{"formula": "InI (indium iodide)", "sg": "Cmcm, no. 63", "xc": "PBE+SOC", "unit cell volume [Å³]": 313.0, "number of atoms in the cell": 8}
{"formula": "Ga₂GeSiO₇", "sg": "Cm, no. 8", "xc": "MACE-MPA-0+D3(BJ) (machine-learned potential)", "unit-cell volume [Å³]": 241.4, "number of atoms in the cell": 22}